Crystal  Space group  Method  Result
La3N2  P-3m1  r2SCAN+rVV10  unit cell volume 114.9 Å³; number of atoms in the cell 5; volume per atom 22.99 Å³
defect chalcopyrite CdGa₂Se₄  -  GGA-PBE  unit cell volume (Z = 2) 378.0 Å³; volume per atom 27.00 Å³
MgTi₂Zr  P4mm  LAK  conventional cell volume 82.84 Å³; number of formula units Z 1
PbCd₃SeS₃  Cm  GGA-PBEsol  unit cell volume (16 atoms) 436.7 Å³
PdIn2GeS4  P1  r²SCAN  unit-cell volume (Z = 1) 175.1 Å³
Sr2P2S6  P21/c  HSE  unit cell volume 488.0 Å³; number of atoms in the cell 20
Sc₂CoNiIn₄  Amm2  r²SCAN  cell volume V (16 atoms) 304.3 Å³
NaLi₃Ta₂Nb₂O₁₂  Cm  SevenNet-0+D3(BJ) (machine-learned potential)  volume of the conventional unit cell (40 atoms) 592.9 Å³; volume per atom 14.82 Å³
Al₅In₃Sb₄As₄  Cm  r²SCAN  unit cell volume (32 atoms) 920.1 Å³
Co₂InAg₃Ru₄  Amm2  GGA-PBEsol  cell volume (Z = 2) 285.4 Å³
SrH₂  Fm3̄m  r²SCAN  cell volume V (Z = 4) 201.0 Å³; volume per atom 16.75 Å³
perovskite KVF₃  Pm3̄m  r2SCAN+rVV10  cell volume V (5 atoms) 69.30 Å³
ordered Ta₀.₇₅Nb₀.₂₅C  Pm3̄m  PET-OMat-S (machine-learned potential)  conventional cell volume (8 atoms) 90.20 Å³; volume per atom 11.27 Å³
CsFeF₅  Immm  r2SCAN+U  cell volume V 233.9 Å³; number of atoms in the cell 14
FeZn₂Al₆  P6̄2m  r²SCAN  cell volume V 130.9 Å³; number of formula units Z 1
YMg₉  Cmmm  r²SCAN  conventional cell volume 473.6 Å³; number of atoms in the cell 20
LaRhP  I41md  r2SCAN+rVV10  unit-cell volume 244.1 Å³; number of formula units Z 4
Ag2ZnSiTe4  I-4  B1WC  conventional cell volume (Z = 2) 460.9 Å³
HfV₄C₃  P6₃/mmc  GGA-PBEsol  unit cell volume (16 atoms) 175.0 Å³
In2BSb3  P-3m1  GGA-PBEsol  unit-cell volume 139.5 Å³; number of atoms in the cell 6
cubic perovskite SrCrO₃  -  r2SCAN+U  unit cell volume 55.65 Å³; number of atoms in the cell 5
CoSiTe₄  P1  r2SCAN+rVV10  unit cell volume (Z = 13) 2065 Å³
Li₂MnOSe  Pmma  r²SCAN  volume of the conventional unit cell 131.2 Å³; number of atoms in the cell 10; volume per atom 13.12 Å³
Cs₂₄Cr₇O₂₅(SeO₃)  P1  HSE  unit cell volume 1456 Å³; number of formula units Z 1
BaTiSe₃  P6₃mc  r2SCAN+rVV10  volume of the conventional unit cell (Z = 2) 258.8 Å³
Ag₃Cd  Pm3̄m  OFR2  unit cell volume (Z = 1) 69.90 Å³
Mn₂AuGe₂  Pmma  r²SCAN  volume of the conventional unit cell 163.4 Å³; number of formula units Z 2
YOI  P4/nmm  PET-OMAD-S+D3(BJ) (machine-learned potential)  volume of the conventional unit cell (6 atoms) 129.6 Å³; volume per atom 21.60 Å³
Ga5N3O3  Pmm2  r2SCAN+D3(BJ)  unit-cell volume 134.1 Å³; number of atoms in the cell 11
AgAlGeO₄  I4̄  CHGNet 0.3.0 (machine-learned potential)  cell volume (Z = 6) 626.0 Å³
CaTa₂Ni₄  I4/mmm  r²SCAN  unit cell volume 658.1 Å³; number of formula units Z 6
Ca2Rh3ZnAs4  P-4m2  r²SCAN  cell volume 183.2 Å³; number of atoms in the cell 10